{"compound": "monoclinic YTa3N6", "space_group": "P21/m, No. 11", "system": "Va_N, 2e site (0.47, 0.25, 0.1)", "method": "HSE06", "remark": "further charges may be stable", "(2+/3+) level relative to the valence band maximum [eV]": 1.29, "(2+/3+) level's depth below the conduction band minimum [eV]": 0.00, "(+/2+) level relative to the valence band maximum [eV]": 1.29, "(+/2+) level's depth below the conduction band minimum [eV]": 0.00, "(0/+) level relative to the valence band maximum [eV]": 1.29, "(0/+) level's depth below the conduction band minimum [eV]": 0.00}
{"compound": "trigonal Zr2SnS5Se", "space_group": "P3m1, No. 156", "method": "HSE12s", "theoretical bandgap energy [eV]": 1.2}
{"compound": "orthorhombic CoAs", "space_group": "Pnma, No. 62", "method": "r²SCAN", "calculated density [g/cm3]": 8.41, "cohesive energy (E_coh) [eV/atom]": 3.99, "density of states at the Fermi level [per eV per atom]": 0.353, "experiment": "density 8.22 g/cm³ (300 K)"}
{"compound": "triclinic CuV3O8", "space_group": "P-1, No. 2", "method": "r²SCAN", "ΔEf [eV/atom]": -2.2}
{"compound": "cubic Si3As4", "space_group": "P-43m, No. 215", "system": "absolute temperature 300 K", "method": "r²SCAN", "frequency at 50% cumulative lattice thermal conductivity for 100 nm grains [cm⁻¹]": 87, "frequency at 90% cumulative lattice thermal conductivity for 100 nm grains [cm⁻¹]": 180}
{"compound": "tetragonal Ca4AsPO", "space_group": "I4mm, No. 107", "system": "Va_As", "method": "DD-RSH-CAM", "remark": "further charges may be stable", "(2+/3+) level relative to the valence band maximum [eV]": 0.31, "(2+/3+) level's depth below the conduction band minimum [eV]": 2.02, "(+/2+) level relative to the valence band maximum [eV]": 1.06, "(+/2+) level's depth below the conduction band minimum [eV]": 1.28, "(0/+) level relative to the valence band maximum [eV]": 2.34, "(0/+) level's depth below the conduction band minimum [eV]": 0.00}
{"compound": "rhombohedral Zr2VAl3", "space_group": "R-3m, No. 166", "system": "Ge_Al, 1/12 substitution", "method": "r2SCAN+SOC", "density of states N(E) averaged over approximately EF ± 0.4 eV [states/eV per atom]": 0.812}
{"compound": "hexagonal InNbS2", "space_group": "P-6m2, No. 187", "method": "r²SCAN", "hyperbolic bandwidth [eV]": 0.00, "CIE 1976 a,b chroma": 10, "lightness in CIE L*a*b* colour space": 70.7, "red–green coordinate a*": -4, "b* value": -10, "smallest eigenvalue of the plasma frequency tensor [eV]": 2.12}
{"compound": "trigonal PbCrPaO6", "space_group": "P312, No. 149", "method": "HSE06", "theoretical Eg^dir [eV]": 3.15, "theoretical energy gap including spin-orbit interaction [eV]": 2.89}
{"compound": "RbTiI3", "space_group": "C2/m", "method": "r2SCAN+U+rVV10", "total magnetic moment per atom [μB per atom]": 0.0}
{"compound": "BiScO3", "space_group": "C2/c", "system": "Sn on Bi's site", "method": "DD-RSH-CAM", "(-/+) level relative to the valence band maximum [eV]": 2.78, "(-/+) level's depth below the conduction band minimum [eV]": 1.71}
{"compound": "CaZrZn2", "space_group": "P4/mmm", "method": "r²SCAN", "worst-axis resistivity scaling figure of merit ρ0 × λ [×10⁻¹⁶ Ω m²]": 43.1}
{"compound": "CsAcCl4", "space_group": "Fd-3m", "method": "HSE06", "theoretical bandgap energy [eV]": 5.0}
{"compound": "In4AlP3Sb2", "space_group": "Imm2", "system": "at 2 GPa", "method": "HSE06", "theoretical direct band gap [eV]": 0.910}
{"compound": "ZrVSi on GaN (000-1)", "method": "r²SCAN", "interfacial energy [J/m2]": 0.44}
{"compound": "monoclinic Cs3LaHo2Se6", "space_group": "C2/m, No. 12", "method": "r2SCAN+rVV10", "a-axis hole effective mass [m_e]": 0.66, "hole effective mass along b [m_e]": 0.66, "hole effective mass perpendicular to the ab plane [m_e]": 4.2}
{"compound": "rhombohedral Zr4C3", "space_group": "R-3m, No. 166", "method": "r²SCAN", "calculated density [g/cm3]": 6.34, "cohesive energy (E_coh) [eV/atom]": 7.40, "density of states at the Fermi level [per eV per atom]": 0.423}
{"compound": "tetragonal BaTiO3", "system": "Mo_Ba", "method": "r2SCAN with HSE06 band edges", "remark": "further charges may be stable; By its imaginary polar vibration the perfect crystal would distort at 0 K, and these numbers are for the undistorted form", "(3+/4+) level relative to the valence band maximum [eV]": 1.89, "(3+/4+) level's depth below the conduction band minimum [eV]": 1.42, "(2+/3+) level relative to the valence band maximum [eV]": 1.99, "(2+/3+) level's depth below the conduction band minimum [eV]": 1.32}
{"compound": "tetragonal AlWOF5", "space_group": "I4/m, No. 87", "system": "temperature: 300", "method": "r2SCAN+U", "four-phonon contribution to the total scattering rate of heat-carrying phonons at 300 K (BTE, r2SCAN+U) [%]": 9.8, "mean free path at which the normalized cumulative κph reaches 0.5 at 300 K in r²SCAN+U BTE calculations [nm]": 14.3}
{"compound": "Bi2Ta6O19", "space_group": "P63/mcm", "method": "r²SCAN", "remark": "elastically unstable", "calculated density [g/cm3]": 8.65}
{"compound": "Sr3Mg2Al4", "space_group": "C2/m", "system": "(010) surface, 9.6 Å film", "method": "r²SCAN", "remark": "doubtful: it includes the strain energy of another functional's geometry", "E_surf [J/m2]": 0.7}
{"compound": "monoclinic Li3PaU2Se6", "space_group": "C2/m, No. 12", "method": "r²SCAN", "Pa spin moment magnitude (with SOC) [Bohr magnetons]": 1.11, "U spin moment magnitude (with SOC) [Bohr magnetons]": 2.48}
{"compound": "orthorhombic CrCoIr2", "space_group": "Pmm2, No. 25", "method": "r²SCAN", "principal component of the electric field gradient at the chromium site [×10²¹ V/m²]": 0.77, "asymmetry parameter η of the Cr EFG tensor": 0.32, "absolute value of eQV_zz/h at the chromium nucleus [MHz]": 2.81, "highest NQR transition frequency for Cr [MHz]": 1.43, "asymmetry parameter η of the Co EFG tensor": 0.83}
{"compound": "tetragonal Ti2Nb5Mo", "space_group": "I4/mmm, No. 139", "method": "r²SCAN", "Ti 3d partial density of states at the Fermi level per eV per Ti atom": 1.53, "Nb 4d partial density of states at the Fermi level per eV per Nb atom": 1.15, "Mo 4d partial density of states at the Fermi level per eV per Mo atom": 0.82}